{"formula": "Na₈Mn₄O₁₁", "sg": "P1", "xc": "r²SCAN+U", "effective density of valence states at 300 K [per cm³]": 4e+20, "distance to the next valence band of its spin [eV]": 0.52, "distance to the valence top of the other spin [eV]": 0.02}
{"formula": "CsAuTe", "sg": "Pmma", "case": "T/K = 300", "xc": "r²SCAN+rVV10", "lattice thermal conductivity within one 100 nm grain (a) [W/(m K)]": 0.58, "lattice thermal conductivity within one 100 nm grain (b) [W/(m K)]": 0.26, "lattice thermal conductivity within one 100 nm grain (c) [W/(m K)]": 0.31}
{"formula": "C₉H₉Cl₂NO", "sg": "P1̄", "xc": "r²SCAN+rVV10", "mean Bader charge (C) [e]": 0.20, "mean Bader charge (H) [e]": 0.07, "mean Bader charge (O) [e]": -1.24, "mean Bader charge (N) [e]": -1.04, "mean Bader charge (Cl) [e]": -0.09}
{"formula": "RbCu2VS4", "sg": "Ama2", "case": "interstitial S", "xc": "r²SCAN with HSE06 band edges", "transition level above valence band (+1/0) [eV]": 0.04, "transition level below conduction band (+1/0) [eV]": 2.10, "transition level above valence band (0/-1) [eV]": 2.11, "transition level below conduction band (0/-1) [eV]": 0.04}
{"formula": "C14H15N5O", "sg": "P-1", "xc": "r²SCAN+rVV10", "field gradient Vzz (O) [×10²¹ V/m²]": -14.9, "field gradient's asymmetry (O)": 0.28, "quadrupole coupling size (O) [MHz]": 9.23, "highest NQR line (O) [MHz]": 2.73}
{"formula": "MgNbVO₂F₈", "sg": "Cm", "xc": "MACE-MPA-0+D3(BJ) (machine-learned potential)", "remark": "doubtful: it relaxed to a cell whose proportions differ from the given one's by over 8%", "lowest optical phonon at the zone centre (negative if imaginary) [cm⁻¹]": 54.68}
{"formula": "K₂In₂Sb₂O", "sg": "C2/m", "xc": "r²SCAN+rVV10", "electron density of states mass [m_e]": 0.52, "effective density of conduction states at 300 K [per cm³]": 9.4e+18, "distance to the next conduction band [eV]": 1.38, "hole mass [m_e]": 0.42, "hole density of states mass [m_e]": 1.8, "effective density of valence states at 300 K [per cm³]": 6e+19}
{"formula": "Ag₃ZnFe₃F₁₄", "sg": "R3̄m", "xc": "r²SCAN, by a search for non-collinear orders", "net moment with spins free to turn [μB per formula unit]": 0.00}
{"formula": "HfCuAl", "sg": "Immm", "xc": "PET-OMAD-S (machine-learned potential)", "lowest optical phonon at the zone centre (negative if imaginary) [cm⁻¹]": -41.27}
{"formula": "ZrTa₂N", "sg": "P4/nmm", "xc": "DFT-r2SCAN", "strain at the best match to diamond(001) that keeps its symmetry [%]": 7.1, "smallest cell that fits diamond(001) within 2% [Å²]": 57, "strain at the best simple match to diamond(001) that keeps its symmetry [%]": 7.1, "strain at the best simple match to diamond(001) [%]": 7.1}
{"formula": "TiSb₂ (titanium diantimonide)", "sg": "P4/nmm", "xc": "MS1", "formation energy [eV per atom]": -0.3}
{"formula": "Cs₃NaPb₄ (0 1 0)", "sg": "Cmcm", "case": "top layer Cs, then 2 Pb, from the bulk band edges", "xc": "DFT-HSE06", "surface ionization energy [eV]": 2.2}